cubic Ni (nickel) [Fm-3m, cubic] | MS2 | cell volume V: 41.80 Å³ | number of atoms in the cell: 4
ScAu2Zn [P4/mmm] | PBEsol | unit cell volume (4 atoms): 68.30 Å³